Calculations on TaNi4CuZn4 (R-3m) with r2SCAN yield a total magnetic moment per formula unit of 0.00 μB.

With PBE, we obtain for Rb3TaSe4 (P-42_1c) a total magnetic moment of 0.00 μB/formula unit.

Calculations on Tl2GeO3 (P-1) with HSE06 yield a net moment of 0.00 μB per formula unit.

Calculations on Pb2UO5 (C2/c) with HSE06+D3 yield a total spin moment of 0.00 μB per formula unit.